Computed values

CsBaSbSe4 (P21/m) was studied in r2SCAN+rVV10, where its quadrupole coupling size (Ba) equals 31.2 MHz, its highest NQR line (Ba) equals 16.1 MHz, its field gradient Vzz (Sb) equals 2.77 ×10²¹ V/m², its field gradient's asymmetry (Sb) equals 0.42, its quadrupole coupling size (Sb) equals 36.4 MHz and its highest NQR line (Sb) equals 10.6 MHz.

Rb3LiMn2Cl8 (P-3m1) was studied in r2SCAN+U+rVV10, where its quadrupole coupling size (Mn) equals 29.2 MHz and its highest NQR line (Mn) equals 8.77 MHz.

Within DFT (r2SCAN), Pd₃PtCu₃ (R-3) is found to have a quadrupole coupling size (Cu) of 7.96 MHz and a highest NQR line (Cu) of 4.10 MHz.

C40 VGe₂ (P6₄22) was studied in DFT (r2SCAN), where its quadrupole coupling size (Ge) equals 32.8 MHz and its highest NQR line (Ge) equals 5.30 MHz.

Sc2Pt5Ga (Pbam) was studied in DFT (r2SCAN), where its quadrupole coupling size (Ga) equals 16.0 MHz and its highest NQR line (Ga) equals 9.03 MHz.

Within DFT (r2SCAN), HfPtIn (P-62c) is found to have a quadrupole coupling size (In) of 133 MHz and a highest NQR line (In) of 21.9 MHz.

CsPbScI6 (P312) was studied in r2SCAN+rVV10, where its quadrupole coupling size (I) equals 328 MHz and its highest NQR line (I) equals 94.7 MHz.

Within r2SCAN+U+rVV10, Cs₂InVBr₆ (Fm-3m) is found to have a quadrupole coupling size (In) of 1.31 MHz, a highest NQR line (In) of 0.210 MHz, a field gradient Vzz (V) of 7.38 ×10²¹ V/m², a field gradient's asymmetry (V) of 0.01, a quadrupole coupling size (V) of 9.29 MHz and a highest NQR line (V) of 1.99 MHz.

Sr₃ScIrO₆ (R-3c) was studied in DFT (r2SCAN), where its quadrupole coupling size (Sc) equals 30.0 MHz, its highest NQR line (Sc) equals 6.43 MHz, its field gradient Vzz (O) equals 7.64 ×10²¹ V/m², its field gradient's asymmetry (O) equals 0.13, its quadrupole coupling size (O) equals 4.73 MHz and its highest NQR line (O) equals 1.41 MHz.

BiInTe (Pnma) was studied in r2SCAN+rVV10, where its quadrupole coupling size (In) equals 232 MHz, its highest NQR line (In) equals 38.6 MHz, its field gradient Vzz (Te) equals -14.1 ×10²¹ V/m² and its field gradient's asymmetry (Te) equals 0.42.

Y₅Sb₄S (I4/m) was studied in r2SCAN+rVV10, where its quadrupole coupling size (S) equals 1.41 MHz and its highest NQR line (S) equals 0.707 MHz.

Y₄SiCSb (Cmcm) was studied in DFT (r2SCAN), where its quadrupole coupling size (Sb) equals 131 MHz and its highest NQR line (Sb) equals 39.3 MHz.

Within DFT (r2SCAN), CeCo2GeN (Cmcm) is found to have a quadrupole coupling size (Ge) of 13.3 MHz, a highest NQR line (Ge) of 2.21 MHz, a field gradient Vzz (N) of 0.69 ×10²¹ V/m², a field gradient's asymmetry (N) of 0.48, a quadrupole coupling size (N) of 0.339 MHz and a highest NQR line (N) of 0.295 MHz.

Li₃Ba₂MgBi₄ (P-4m2) was studied in r2SCAN+rVV10, where its quadrupole coupling size (Mg) equals 0.713 MHz and its highest NQR line (Mg) equals 0.214 MHz.

Within r2SCAN+rVV10, CsK₂AcCl₆ (P2₁/c) is found to have a quadrupole coupling size (K) of 1.83 MHz, a highest NQR line (K) of 1.06 MHz, a field gradient Vzz (Ac) of -13.4 ×10²¹ V/m² and a field gradient's asymmetry (Ac) of 0.67.

Within r2SCAN+rVV10, La₂Au₃As₃ (P6₃/mcm) is found to have a quadrupole coupling size (As) of 125 MHz and a highest NQR line (As) of 67.2 MHz.

Mg₄PdZn₂ (R-3m) was studied in DFT (r2SCAN), where its quadrupole coupling size (Zn) equals 1.17 MHz and its highest NQR line (Zn) equals 0.351 MHz.

Within r2SCAN+rVV10, CsScP2Se2S5 (C2) is found to have a quadrupole coupling size (Sc) of 6.32 MHz, a highest NQR line (Sc) of 1.33 MHz, a field gradient Vzz (P) of 3.39 ×10²¹ V/m², a field gradient's asymmetry (P) of 0.16, a field gradient Vzz (Se) of 47.2 ×10²¹ V/m² and a field gradient's asymmetry (Se) of 0.14.

PdZnInGa (I4mm) was studied in DFT (r2SCAN), where its quadrupole coupling size (Zn) equals 0.307 MHz, its highest NQR line (Zn) equals 0.092 MHz, its field gradient Vzz (In) equals -7.35 ×10²¹ V/m², its field gradient's asymmetry (In) equals 0.00, its quadrupole coupling size (In) equals 137 MHz and its highest NQR line (In) equals 22.9 MHz.

LaMnN₃ (C2/m) was studied in DFT (r2SCAN), where its quadrupole coupling size (Mn) equals 9.87 MHz and its highest NQR line (Mn) equals 2.94 MHz.

Within r2SCAN+rVV10, C15H10ClNO (P-1) is found to have a quadrupole coupling size (N) of 5.91 MHz, a highest NQR line (N) of 5.39 MHz, a field gradient Vzz (Cl) of 34.5 ×10²¹ V/m², a field gradient's asymmetry (Cl) of 0.13, a quadrupole coupling size (Cl) of 68.1 MHz and a highest NQR line (Cl) of 34.2 MHz.

Within DFT (r2SCAN), Ni₉CuGe₂ (P4/mmm) is found to have a quadrupole coupling size (Ge) of 0.808 MHz and a highest NQR line (Ge) of 0.135 MHz.

ZnSbF₅ (Cc) was studied in DFT (r2SCAN), where its quadrupole coupling size (Sb) equals 346 MHz and its highest NQR line (Sb) equals 103 MHz.

Within r2SCAN+rVV10, Y2SiCl2 (P-3m1) is found to have a quadrupole coupling size (Cl) of 4.04 MHz and a highest NQR line (Cl) of 2.02 MHz.